- ditantalum pentoxide (Ta2O5) in I4/m: r²SCAN cell volume V 900.5 Å³, number of atoms in the cell 56
- LiF in Fm-3m: r²SCAN cell volume V (Z = 4) 62.98 Å³
- t-zirconium(IV) oxide: PET-OMAD-S (machine-learned potential) cell volume V (Z = 2) 66.50 Å³
- CrCuF7Sr in C2/c: r²SCAN cell volume V 559.2 Å³, number of atoms in the cell 40, volume per atom 13.98 Å³